formula & symmetry & functional & result \\
\hline
GaInAsSb & #25 & PET-OMat-S (machine-learned potential) & unit cell volume 119.5 Å³; number of formula units Z 1; volume per atom 29.86 Å³ \\
YMg2Au & Cmcm & r2SCAN & unit cell volume (Z = 4) 364.2 Å³ \\
ZnMn$_{6}$Ge & #187 & r2SCAN & unit cell volume 116.9 Å³; number of atoms in the cell 8 \\
rocksalt InN & #225 & PBEsol & unit cell volume (Z = 4) 100.7 Å³ \\